According to r2SCAN meta-GGA, Ti2MgCaO6 in R3, rhombohedral has a magnetic moment per formula unit of 0.00 μB.
According to DFT (PBEsol), CuNb9 in R-3m, rhombohedral has a total spin moment of 0.00 μB/formula unit.
At the optB86b-vdW level, Sb2Te2S in R-3m, rhombohedral shows a magnetic moment of 0.00 μB per formula unit.
At the r2SCAN+rVV10 level, B8 barium monoxide shows a net moment per formula unit of 0.00 μB.
According to r2SCAN meta-GGA, CoNi3Be5 in P3m1 has a total spin moment of 0.00 μB per formula unit.
At the rev-vdW-DF2 level, CdSbI in Cmcm, orthorhombic shows a total magnetic moment of 0.00 μB per formula unit.
At the r2SCAN meta-GGA level, HfTa10Nb3C7 in P3 shows a total magnetic moment per formula unit of 0.00 μB.
According to r2SCAN meta-GGA, Ga4PdRu3 in P4/mmm, tetragonal has a magnetic moment of 0.00 μB/formula unit.
At the DFT (PBEsol) level, PrTaTe in P4/nmm (remark: another spin order may be lower) shows a magnetic moment of 2.26 μB/formula unit.
According to DFT (PBE), NaB2F7 in Pnn2 has a net moment of 0.00 μB/formula unit.
According to SCAN+rVV10, FeIn in P6/mmm (remark: another spin order may be lower) has a total magnetic moment of 2.35 μB/formula unit.
At the r2SCAN meta-GGA level, Ni4MgDyH6 in F-43m, cubic (remark: 4f moments left out) shows a total magnetic moment of 0.00 μB per formula unit.
According to r2SCAN meta-GGA, Cr2O4(OH)·H2O in P1, triclinic has a total magnetic moment of 0.00 μB/formula unit.
At the r2SCAN meta-GGA level, Zr3C2H in P-3m1, trigonal (remark: the magnetic order is undecided) shows a total magnetic moment per formula unit of 0.62 μB.
According to DFT (PBEsol), Ni2Pt3MnFe2 in Cmmm, orthorhombic (remark: another spin order may be lower) has a total magnetic moment of 11.42 μB/formula unit.
At the r2SCAN+rVV10 level, Bi3ScS6 in R-3 shows a net moment of 0.00 μB/formula unit.